Task: estimate the r²SCAN with HSE06 band edges result for a tungsten antisite on the zinc site in ZnWN2 (zinc tungsten nitride) [P6_3/mmc] (remark: further charges may be stable).
Answer: double donor level (2+/+) below E_c 0.94 eV

Q: What does HSE06 hybrid DFT give for a boron interstitial in YB3O6 [Ibam]?
A: The transition level (3+/+) below E_c is 3.68 eV.

Task: estimate the HSE06 hybrid DFT result for Si vacancy in Cu2MgSiS4 [I-42m].
Answer: transition level (3-/4-) below E_c 0.54 eV

Task: estimate the r²SCAN with HSE06 band edges result for O on F's site in Ba2ZnF6 [I4/mmm] (site 4c at 0 0.5 0).
Answer: donor level (+/0) below E_c 6.63 eV, acceptor level (0/-) above E_v 2.51 eV and acceptor level (0/-) below E_c 4.83 eV

Q: What does r²SCAN+rVV10 with HSE06 band edges give for a cadmium interstitial in ordered Mg0.5Cd0.5Se [P3m1] (remark: further charges may be stable)?
A: The double donor level (2+/+) below E_c is 0.72 eV, the donor level (+/0) above E_v is 1.86 eV and the donor level (+/0) below E_c is 0.50 eV.

Task: estimate the r²SCAN with HSE06 band edges result for carbon incorporated on the oxygen sublattice in beta-GaNaO2 (site 4a at 0.04 0.59 0.36) (remark: further charges may be stable).
Answer: transition level (4+/3+) below E_c 3.62 eV, triple donor level (3+/2+) below E_c 3.43 eV, transition level (2+/0) above E_v 2.06 eV, transition level (2+/0) below E_c 2.60 eV, acceptor level (0/-) above E_v 3.84 eV and acceptor level (0/-) below E_c 0.82 eV